| compound | space group | method | result |
|---|---|---|---|
| Pt-Zr-Al compound Pt<sub>2</sub>ZrAl | #62 | DFT-r2SCAN | ε<sub>2</sub>^inter(3 eV) 17; ε<sub>2</sub>^inter(5 eV) 8.5 |
| Mo-Ni-Pd compound MoNiPd<sub>4</sub> | #10 | DFT-r2SCAN | ε<sub>2</sub>^inter(0.5 eV) 132; ε<sub>2</sub>^inter(0.75 eV) 93; ε<sub>2</sub>^inter(1 eV) 62; ε<sub>2</sub>^inter(1.25 eV) 48; ε<sub>2</sub>^inter(1.5 eV) 43; ε<sub>2</sub>^inter(2 eV) 31 |
| La<sub>5</sub>CO<sub>4</sub> | #71 | DFT-r2SCAN | ε<sub>2</sub>^inter(3 eV) 2.6; ε<sub>2</sub>^inter(5 eV) 2.7 |
| Cu<sub>2</sub>HgGeTe<sub>2</sub>Se<sub>2</sub> | #42 | r2SCAN+rVV10 | ε<sub>2</sub>^inter(0.5 eV) 5.4; ε<sub>2</sub>^inter(0.75 eV) 5.7; ε<sub>2</sub>^inter(1 eV) 7.3; ε<sub>2</sub>^inter(1.25 eV) 8.6; ε<sub>2</sub>^inter(1.5 eV) 11; ε<sub>2</sub>^inter(2 eV) 7.4 |
| Sr2PdZn2 | Amm2 | DFT-r2SCAN | ε<sub>2</sub>^inter(0.5 eV) 66; ε<sub>2</sub>^inter(0.75 eV) 42; ε<sub>2</sub>^inter(1 eV) 25; ε<sub>2</sub>^inter(1.25 eV) 17; ε<sub>2</sub>^inter(1.5 eV) 14; ε<sub>2</sub>^inter(2 eV) 8.7 |
| Ca-Ag-Au-Ga compound CaAg<sub>2</sub>Au<sub>4</sub>Ga | #166 | DFT-r2SCAN | ε<sub>2</sub>^inter(3 eV) 5.5; ε<sub>2</sub>^inter(5 eV) 4.5 |
| Ca-Ga-Sn compound Ca<sub>5</sub>Ga<sub>2</sub>Sn<sub>5</sub> | #12 | DFT-r2SCAN | ε<sub>2</sub>^inter(3 eV) 13; ε<sub>2</sub>^inter(5 eV) 5.5 |
| Ca<sub>5</sub>B<sub>3</sub>N<sub>6</sub> | #229 | DFT-r2SCAN | ε<sub>2</sub>^inter(3 eV) 0.91; ε<sub>2</sub>^inter(5 eV) 4.7 |